DFT results

CaAc3 [#194] / PBEsol / volume of the conventional unit cell (Z = 2): 334.5 Å³
SbGa3P3As [#160] / HSE06 / volume of the conventional unit cell (hexagonal axes): 557.9 Å³ / number of atoms in the cell: 24